compound & space group & theory & result \\
\hline
CBr2Se4 & Pna21 & r2SCAN+rVV10 & unit-cell volume 744.8 Å³; number of formula units Z 4 \\
SrCaAg2 & #225 & PET-MAD-S 1.6 (machine-learned potential) & unit-cell volume 434.8 Å³; number of formula units Z 4; volume per atom 27.17 Å³ \\